Simulation summary

compound, space group, theory, remark, result
tetragonal Mn6FeNi7, P4/mmm, DFT (PBE), another spin order may be lower, total magnetic moment 29.92 μB per formula unit
monoclinic Cu2MnF6, C2/m, MGGAC, other calculations of this phase find no net moment, total magnetic moment 5.39 μB per formula unit
rhombohedral RhO2H, R-3m, r2SCAN+rVV10, -, magnetic moment 0.00 μB/formula unit
tetragonal VCo, P4/nmm, DFT (PBEsol), another spin order may be lower, net magnetic moment 0.77 μB/formula unit
NbMn2Te6, C2/m, PBEsol+SOC, another spin order may be lower, total magnetic moment 4.20 μB/formula unit
cubic Li3Mn3O8, P4332, r2SCAN meta-GGA, -, total magnetic moment 8.00 μB per formula unit
tetragonal CoCuAl2, P4/mmm, DFT (PBEsol), -, magnetic moment 0.32 μB per formula unit
tetragonal LiYO2, -, r2SCAN meta-GGA, -, total magnetic moment per formula unit 0.00 μB